Simulation summary

cubic antiperovskite Sr<sub>3</sub>SnO by SevenNet-l3i5 (machine-learned potential) => unit-cell volume (Z = 1) 139.2 Å³
ZnSc2SeTe3 [P1] by hybrid DFT (HSE06) => cell volume V (7 atoms) 236.4 Å³
Cd4 S1 Se1 Te2 [No. 25] by PBE+D3 => conventional cell volume 245.1 Å³, number of formula units Z 1
NiMnF6 [R-3] by DFT (r2SCAN) => conventional cell volume (hexagonal axes) 273.8 Å³, number of atoms in the cell 24